First-principles data

Crystal; Space group; Case; Method; Remark; Unpaired electrons (charge +2); Unpaired electrons (charge 0); Unpaired electrons (charge -1); Unpaired electrons (charge -2)
ordered ZnSe0.2S0.8; I-4m2; Zn vacancy, site 4e at 0 0 0.2; r²SCAN with HSE06 band edges; further charges may be stable; 0.00; 0.00; 1; 0.00